Computed values

At the r2SCAN meta-GGA level, the 119Sn Mössbauer spectrum of Ca6Zn2Sn in Immm shows a mean isomer shift against CaSnO3 or SnO2 of 1.90 mm/s.